First-principles data

Rb₂AcYTe₂S₂ (P2/m) by PET-MAD-S 1.6 (machine-learned potential) -> volume of the unit cell (8 atoms) 284.4 Å³